Simulation summary

| Compound | Symmetry | Functional | ΔE_hull [meV per atom] | Cohesive energy [eV/atom] | DOS at E_F [per eV per atom] | Band-structure Sommerfeld coefficient γ_band [mJ/(mol K²)] | ρ_calc [g/cm³] | Formation enthalpy with spin-orbit coupling [eV/atom] |
|---|---|---|---|---|---|---|---|---|
| BaPd4Au8 intermetallic | I4/mmm | r²SCAN | 31 | 3.80 | 0.35 | 10.7 | 14.6 | -0.272 |